Computed values

| Compound | Space group | Case | Theory | Remark | Result |
|---|---|---|---|---|---|
| Sc31As10S30 | P1 | - | r²SCAN+rVV10 | - | shear modulus 51 GPa; Young's modulus 125 GPa |
| CeSb | P4/mmm | - | r²SCAN+rVV10 | - | field gradient Vzz (Sb) 20.1 ×10²¹ V/m²; quadrupole coupling size (Sb) 264 MHz; highest NQR line (Sb) 79.2 MHz |
| La5Ir2Ag2 | Cmce | - | r2SCAN | - | formation energy -0.52 eV/atom |
| Mg2CaSbN | P4/mmm, No. 123 | - | r2SCAN | - | rms displacement along one axis at 298 K (Ca) 0.079 Å; rms displacement along one axis at 298 K (Mg) 0.108 Å; rms displacement along one axis at 298 K (Sb) 0.090 Å; rms displacement along one axis at 298 K (N) 0.079 Å |
| tetragonal YOF | P4/nmm | - | r2SCAN | - | hole mass (in the ab plane) 1.3 m_e; hole mass (along c) 29 m_e |
| Mo2TaSi6 | C222, No. 21 | - | r2SCAN | - | colour CIELAB (L*) 77; colour CIELAB (a*) 0.00; colour CIELAB (b*) 0.00; colour CIELAB (C*) 1 |
| Mg3Bi | Pm-3m | - | r2SCAN | - | calculated band gap with spin-orbit coupling 0.00 eV |
| SnPt6Zr | P4/mmm, No. 123 | - | r2SCAN | - | shear modulus 79.8 GPa; Young's modulus 214 GPa; Poisson ratio 0.34; density 17.6 g/cm³; hydrostatic bulk modulus 226 GPa; universal anisotropy index 0.24 |
| Np4SrO12 | C2/m, No. 12 | - | r²SCAN+U | - | formation energy -3.06 eV/atom |
| Ti5Sn | P-62m | - | r2SCAN | - | mean Bader basin volume (Ti) 15.9 Å³; mean Bader basin volume (Sn) 27.4 Å³ |
| C12H18Cu4I4N4 | P-1, No. 2 | - | r²SCAN+rVV10 | - | gap slope with pressure 111 meV/GPa; calculated gap slope with log volume -2.03 eV; calculated least direct gap slope with log volume -2.02 eV; hydrostatic bulk modulus 18.3 GPa |
| Sc2LuNdO6 | Pmn21, No. 31 | - | r2SCAN | - | density 6.74 g/cm³; energy above competing phases 29 meV/atom |
| NaV3O6 | P-1 | - | r²SCAN+U | - | mean Bader charge (Na) 0.88 e; mean Bader charge (V) 2.12 e; mean Bader charge (O) -1.20 e |
| Bi4ZnLa2 | P-4m2, No. 115 | - | r²SCAN+rVV10 | - | mean Bader basin volume (La) 24.1 Å³; mean Bader basin volume (Zn) 18.1 Å³; mean Bader basin volume (Bi) 36.6 Å³ |
| C4H6N2O4 | P-1, No. 2 | at 3 GPa | TASK | doubtful | electron effective mass 3.80 m_e |
| SnGaAgS4 | I-4, No. 82 | at 600 K | r²SCAN+rVV10 | - | lattice thermal conductivity (a) 1.2 W/(m K); lattice thermal conductivity (b) 1.2 W/(m K); lattice thermal conductivity (c) 1.2 W/(m K) |